Sm2Fe12P7 [P-6] | DFT (r2SCAN) | total magnetization excluding 4f moments 0.00 μB per formula unit
CaCr2P2 [I4/mmm] | r²SCAN with spin–orbit coupling | magnetocrystalline anisotropy constant 0.32 MJ/m³ | magneto-crystalline anisotropy energy E_MCA 0.087 meV per magnetic atom
Co2As2O5 [P-1] | r²SCAN+U (remark: without scattering by spins) | κ_L along a at 300 K (BTE, r2SCAN+U) 2.88 W/m-K | lattice thermal conductivity along the b axis at 300 K (BTE, r2SCAN+U) 1.51 W/m-K | c-axis lattice thermal conductivity at 300 K from the Boltzmann transport equation with r2SCAN+U 1.62 W/m-K | maximum directional κ_L at 300 K from the r2SCAN+U phonon Boltzmann transport equation 2.88 W/m-K | κ_l,avg (300 K, isotopically pure, BTE, r²SCAN+U) 2.11 W/m-K
CuGaSi2As4 [I-42m] | DFT (r2SCAN) | formation energy per atom -0.2 eV atom⁻¹
MgMnSe2 [P-4m2] | hybrid DFT (HSE06) | computed band-gap energy 2.6 eV
K2Au3 [Immm] | DFT (r2SCAN) | R(450 nm) 47 % | R(550 nm) 48 % | R(633 nm) 41 % | R(650 nm) 39 %
Ta4SiCN2 [Pmm2] | DFT (r2SCAN) (remark: doubtful: the average over energy may be far from the value at the Fermi level itself, and can even change the other way) | D(E) averaged from about 0.2 eV below to about 0.2 eV above E_F 0.309 states/eV per atom
ZrCuSiAs [P4/nmm], electrons | HSE06 with spin–orbit coupling | S (900 K, doping 1e+18 cm⁻³) -17 μV K⁻¹ | S (900 K, doping 1e+19 cm⁻³) -17 μV K⁻¹ | S (900 K, doping 1e+20 cm⁻³) -17 μV K⁻¹ | S (900 K, doping 1e+21 cm⁻³) -13 μV K⁻¹
ScIn3AlN5 [Imm2], biaxial ε_∥ = +3%, (001) plane | hybrid DFT (HSE06) | unit cell dimension a 3.534 Å | unit-cell parameter b 3.532 Å | lattice parameter c 22.89 Å | ρ 5.654 g/cm3 | nearest-neighbor distance averaged over all atoms 2.088 Å | smallest first-neighbour distance of nitrogen 1.962 Å
Ge2TeSe [R3m], Ge vacancy, site 3a at 0 0 0.17, in the growth that favours it most | r²SCAN+rVV10 with HSE06 band edges | defect formation energy at the valence band maximum (q = 0) -0.08 eV | defect formation energy at the valence band maximum (q = -1) -0.07 eV | defect formation energy at the valence band maximum (q = -2) -0.03 eV
AgAu5Ga [P4/mmm] | DFT (r2SCAN) | Au–Ga nearest-neighbor distance 2.62 Å | Ag–Au nearest-neighbor distance 2.93 Å
YSc3Al8 [P3m1] | DFT (r2SCAN) | λ at the reflectance dip 430 nm | reflectivity at the dip 54 %